DFT results

## ordered SnSe0.5S0.5 [Pmn2_1]
HSE06+SOC results
σ/τ at zero doping and T = 600 K: 0.00041 ×10¹⁸ per Ω m s
σ/τ at zero doping and T = 900 K: 0.019 ×10¹⁸ per Ω m s

## RbBiSiS4 [P2_1/c]
r²SCAN+SOC results
σ/τ at zero doping and T = 900 K: 9.2e-05 ×10¹⁸ per Ω m s

## Hf2Ru3Sb2 [R3m]
r²SCAN+SOC results
remark: The undoped crystal's own electrons and holes change the coefficient by 10 μV/K or more up to 10¹⁸ per cm³ at 600 K and up to 10¹⁹ at 900 K, and the second set's often at heavier doping and lower temperature too. Those values hang on the gap, and on giving electrons and holes the same relaxation time. HSE06 gives these bands a gap of 1.05 eV
σ/τ at zero doping and T = 600 K: 0.034 ×10¹⁸ per Ω m s
σ/τ at zero doping and T = 900 K: 0.55 ×10¹⁸ per Ω m s

## AgCdInSe3 [Cm]
r²SCAN+SOC results
remark: The undoped crystal's own electrons and holes change the coefficient by 10 μV/K or more up to 10¹⁸ per cm³ at 300 K, up to 10¹⁹ at 600 K and up to 10²⁰ at 900 K, and the second set's often at heavier doping and lower temperature too. Those values, of which some even have their sign reversed, hang on the gap, and on giving electrons and holes the same relaxation time. r2SCAN usually makes a gap too narrow. HSE06 gives these bands a gap of 0.71 eV
σ/τ (no doping, third principal direction, T = 300 K): 0.030 ×10¹⁸ per Ω m s
σ/τ (no doping, third principal direction, T = 600 K): 0.45 ×10¹⁸ per Ω m s
σ/τ (no doping, third principal direction, T = 900 K): 1.3 ×10¹⁸ per Ω m s

## Sr2VN3 [C2/c]
r²SCAN+SOC results
intrinsic conductivity normalised by the scattering time τ along the axis of highest σ at 900 K: 0.00018 ×10¹⁸ per Ω m s
intrinsic conductivity per relaxation time σ/τ at 900 K along the second most conductive axis: 4.9e-05 ×10¹⁸ per Ω m s
σ/τ (no doping, third principal direction, T = 900 K): 2.2e-05 ×10¹⁸ per Ω m s

## full-Heusler Ba2AuSb
r²SCAN+SOC results
remark: The undoped crystal's own electrons and holes change the coefficient by 10 μV/K or more up to 10¹⁹ per cm³ at 900 K, and the second set's often at heavier doping and lower temperature too. Those values hang on the gap, and on giving electrons and holes the same relaxation time. r2SCAN usually makes a gap too narrow. HSE06 gives these bands a gap of 0.90 eV
σ/τ at zero doping and T = 600 K: 0.0069 ×10¹⁸ per Ω m s
σ/τ at zero doping and T = 900 K: 0.18 ×10¹⁸ per Ω m s

## Ag2HgSiS4 [Pmn2_1]
r²SCAN+SOC results
remark: The undoped crystal's own electrons and holes change the coefficient by 10 μV/K or more up to 10¹⁸ per cm³ at 900 K, and the second set's often at heavier doping and lower temperature too. Those values hang on the gap, and on giving electrons and holes the same relaxation time. r2SCAN usually makes a gap too narrow. HSE06 gives these bands a gap of 1.65 eV
intrinsic σ/τ along the a axis at 600 K: 0.00057 ×10¹⁸ per Ω m s
intrinsic σ/τ along the a axis at 900 K: 0.022 ×10¹⁸ per Ω m s
σ_b/τ (undoped, 600 K): 0.00035 ×10¹⁸ per Ω m s
σ_b/τ (undoped, 900 K): 0.013 ×10¹⁸ per Ω m s
c-axis electrical conductivity per relaxation time σ/τ of the undoped material at 600 K: 0.00041 ×10¹⁸ per Ω m s
c-axis electrical conductivity per relaxation time σ/τ of the undoped material at 900 K: 0.016 ×10¹⁸ per Ω m s

## ordered MoSe0.5S1.5 [P-6m2]
r²SCAN+SOC results
remark: The undoped crystal's own electrons and holes change the coefficient by 10 μV/K or more up to 10¹⁹ per cm³ at 900 K, and the second set's often at heavier doping and lower temperature too. Those values hang on the gap, and on giving electrons and holes the same relaxation time. r2SCAN usually makes a gap too narrow
σ/τ at zero doping and T = 600 K: 0.0025 ×10¹⁸ per Ω m s
σ/τ at zero doping and T = 900 K: 0.067 ×10¹⁸ per Ω m s

## kesterite copper zinc germanium selenide
HSE06+SOC results
intrinsic σ/τ along the a axis at 600 K: 0.00021 ×10¹⁸ per Ω m s
intrinsic σ/τ along the a axis at 900 K: 0.011 ×10¹⁸ per Ω m s
c-axis electrical conductivity per relaxation time σ/τ of the undoped material at 600 K: 0.00021 ×10¹⁸ per Ω m s
c-axis electrical conductivity per relaxation time σ/τ of the undoped material at 900 K: 0.010 ×10¹⁸ per Ω m s

## GaAlO2 [R-3m]
r²SCAN+SOC results
remark: The undoped crystal's own electrons and holes change the coefficient by 10 μV/K or more up to 10¹⁹ per cm³ at 300 K, up to 10²⁰ at 600 K and up to 10²⁰ at 900 K, and the second set's often at heavier doping and lower temperature too. Those values hang on the overlap, and on giving electrons and holes the same relaxation time. r2SCAN can close a real gap. HSE06 gives these bands a gap of 0.08 eV
intrinsic σ/τ along the a axis at 300 K: 16 ×10¹⁸ per Ω m s
intrinsic σ/τ along the a axis at 600 K: 29 ×10¹⁸ per Ω m s
intrinsic σ/τ along the a axis at 900 K: 41 ×10¹⁸ per Ω m s
c-axis electrical conductivity per relaxation time σ/τ of the undoped material at 300 K: 1.2 ×10¹⁸ per Ω m s
c-axis electrical conductivity per relaxation time σ/τ of the undoped material at 600 K: 1.9 ×10¹⁸ per Ω m s
c-axis electrical conductivity per relaxation time σ/τ of the undoped material at 900 K: 2.6 ×10¹⁸ per Ω m s

## Ba2PtO3 [Immm]
r²SCAN+SOC results
remark: The undoped crystal's own electrons and holes change the coefficient by 10 μV/K or more up to 10¹⁸ per cm³ at 300 K, up to 10²⁰ at 600 K and up to 10²⁰ at 900 K, and the second set's often at heavier doping and lower temperature too. Those values, of which some even have their sign reversed, hang on the gap, and on giving electrons and holes the same relaxation time. r2SCAN usually makes a gap too narrow. HSE06 gives these bands a gap of 1.71 eV
intrinsic σ/τ along the a axis at 300 K: 0.00054 ×10¹⁸ per Ω m s
intrinsic σ/τ along the a axis at 600 K: 0.056 ×10¹⁸ per Ω m s
intrinsic σ/τ along the a axis at 900 K: 0.27 ×10¹⁸ per Ω m s
σ_b/τ (undoped, 300 K): 0.011 ×10¹⁸ per Ω m s
σ_b/τ (undoped, 600 K): 1.4 ×10¹⁸ per Ω m s
σ_b/τ (undoped, 900 K): 8.7 ×10¹⁸ per Ω m s

## BaCaSn [Pnma]
HSE06+SOC results
intrinsic σ/τ along the a axis at 300 K: 2.7e-05 ×10¹⁸ per Ω m s
intrinsic σ/τ along the a axis at 600 K: 0.016 ×10¹⁸ per Ω m s
intrinsic σ/τ along the a axis at 900 K: 0.17 ×10¹⁸ per Ω m s
σ_b/τ (undoped, 300 K): 7e-05 ×10¹⁸ per Ω m s
σ_b/τ (undoped, 600 K): 0.048 ×10¹⁸ per Ω m s
σ_b/τ (undoped, 900 K): 0.51 ×10¹⁸ per Ω m s

## tetragonal CsAuBr3 perovskite [I4/mmm]
HSE06+SOC results
intrinsic σ/τ along the a axis at 600 K: 0.025 ×10¹⁸ per Ω m s
intrinsic σ/τ along the a axis at 900 K: 0.42 ×10¹⁸ per Ω m s
c-axis electrical conductivity per relaxation time σ/τ of the undoped material at 600 K: 0.0017 ×10¹⁸ per Ω m s
c-axis electrical conductivity per relaxation time σ/τ of the undoped material at 900 K: 0.027 ×10¹⁸ per Ω m s

## DyMoB4 [Pbam]
r²SCAN+SOC results
remark: The undoped crystal's own electrons and holes change the coefficient by 10 μV/K or more up to 10¹⁸ per cm³ at 300 K, up to 10¹⁹ at 600 K and up to 10²⁰ at 900 K, and the second set's often at heavier doping and lower temperature too. Those values, of which some even have their sign reversed, hang on the gap, and on giving electrons and holes the same relaxation time. r2SCAN usually makes a gap too narrow. In the DFT code and without spin-orbit coupling, HSE06 gives these bands a gap of 0.49 eV
intrinsic σ/τ along the a axis at 300 K: 0.017 ×10¹⁸ per Ω m s
intrinsic σ/τ along the a axis at 600 K: 0.78 ×10¹⁸ per Ω m s
intrinsic σ/τ along the a axis at 900 K: 3.4 ×10¹⁸ per Ω m s
σ_b/τ (undoped, 300 K): 0.0067 ×10¹⁸ per Ω m s
σ_b/τ (undoped, 600 K): 0.38 ×10¹⁸ per Ω m s
σ_b/τ (undoped, 900 K): 1.9 ×10¹⁸ per Ω m s

## CdZn2O3 [Cc]
r²SCAN+SOC results
remark: The undoped crystal's own electrons and holes change the coefficient by 10 μV/K or more up to 10¹⁸ per cm³ at 600 K and up to 10¹⁹ at 900 K, and the second set's often at heavier doping and lower temperature too. Those values, of which some even have their sign reversed, hang on the gap, and on giving electrons and holes the same relaxation time. r2SCAN usually makes a gap too narrow. HSE06 gives these bands a gap of 1.72 eV
σ/τ at zero doping and T = 300 K: 4.7e-05 ×10¹⁸ per Ω m s
σ/τ at zero doping and T = 600 K: 0.032 ×10¹⁸ per Ω m s
σ/τ at zero doping and T = 900 K: 0.35 ×10¹⁸ per Ω m s

## LaYO2Te [I4mm]
r²SCAN+SOC results
intrinsic σ/τ along the a axis at 900 K: 0.00022 ×10¹⁸ per Ω m s
c-axis electrical conductivity per relaxation time σ/τ of the undoped material at 900 K: 1.7e-05 ×10¹⁸ per Ω m s